r2SCAN meta-GGA run on hexagonal intermetallic Y3IrPtIn3 [P-6, No. 174], 193Ir nuclear gamma resonance (NGR) spectrum finished: Ir isomer shift relative to Ir metal = 1.60 mm/s
r2SCAN meta-GGA run on hexagonal Ba3InRuIrO9 [P6_3mc, No. 186], 193Ir nuclear gamma resonance (NGR) spectrum finished: Ir isomer shift relative to Ir metal = -0.75 mm/s
r2SCAN meta-GGA run on orthorhombic intermetallic La5RhIr2 [Cmcm, No. 63], 193Ir nuclear gamma resonance (NGR) spectrum finished: Ir isomer shift relative to Ir metal = 3.66 mm/s
r2SCAN meta-GGA run on tetragonal intermetallic HfRhIrSn [I-4m2, No. 119], 193Ir nuclear gamma resonance (NGR) spectrum finished: Ir isomer shift relative to Ir metal = -0.23 mm/s
r2SCAN meta-GGA run on rhombohedral strontium iridium arsenide SrIrAs2 [R-3m, No. 166], 193Ir nuclear gamma resonance (NGR) spectrum finished: Ir isomer shift relative to Ir metal = -0.49 mm/s
r²SCAN+rVV10 run on SrIrSb2 [Cmcm], 193Ir Mössbauer spectrum finished: Ir isomer shift relative to Ir metal = -0.11 mm/s
r2SCAN meta-GGA run on orthorhombic gallium iridium sulfide GaIrS [Pmn2_1, No. 31], 193Ir nuclear gamma resonance (NGR) spectrum finished: Ir isomer shift relative to Ir metal = -0.55 mm/s
r2SCAN meta-GGA run on PdIrTeO6 [P-31c], 193Ir Mössbauer spectrum finished: Ir isomer shift relative to Ir metal = -0.98 mm/s